DFT results

- manganese zinc nitride Mn2ZnN (space group Cmcm, #63): r2SCAN, harmonic phonon cutoff frequency from r2SCAN 607 cm^-1, lowest phonon frequency at cell-doubling wave vectors from r2SCAN (negative values denote imaginary modes) 48 cm^-1, r2SCAN ratio of the top to the bottom of the first phonon gap (1 if gapless) 1.38, harmonic vibrational heat capacity per unit volume at 298 K calculated with r2SCAN 3.033 MJ/(m³·K)
- titanium manganese hydride TiMnH4 (space group P4/mmm, #123): r2SCAN, harmonic phonon cutoff frequency from r2SCAN 1448 cm^-1, lowest phonon frequency at cell-doubling wave vectors from r2SCAN (negative values denote imaginary modes) 130 cm^-1, r2SCAN ratio of the top to the bottom of the first phonon gap (1 if gapless) 2.48, harmonic vibrational heat capacity per unit volume at 298 K calculated with r2SCAN 2.4 MJ/(m³·K)